First-principles data

compound, symmetry, method, result
Ga2UCl6, P21/c, r2SCAN+U, me*[100] 32 mₑ
Ag2MgGeO4, I-4, r²SCAN, theoretical direct band gap 1.00 eV
Tl2FeP2O6, C2/m, r2SCAN+U, separation of the two highest valence bands in the VBM spin channel 0.59 eV
LaY2TaO7, Cmcm, r²SCAN, "ω_max 854 cm-1; DOS-weighted average phonon frequency ωav 323 cm-1; Debye temperature from the mean phonon frequency 620 K; max. phononic bandgap width 51 cm-1; E_ZPE 60.1 meV atom⁻¹; constant-volume specific heat (Cv, 298 K) 0.359 J/g·K"
YCoSi, P63/mmc, r²SCAN, net spin moment 0.00 μB per atom
Mg4PdCu2, R-3m, r²SCAN, imaginary part of the interband dielectric function at 3 eV 6.5; imaginary part of the interband dielectric function at 5 eV 3.3
Ba5Pt2Ag, I4/mcm, r²SCAN, position of the reflectivity dip 400 nm; reflectance at the dip 30 %
C10H18MnN2O8, P21/c, r2SCAN+rVV10, energy above the ground-state hull 182 meV atom⁻¹; cohesive energy per atom 4.53 eV per atom; ρ_calc 1.60 g/cm3